crystal, symmetry, method, computed E_gap [eV]
CsAg2Cl3, Immm, M06-SX, 3.3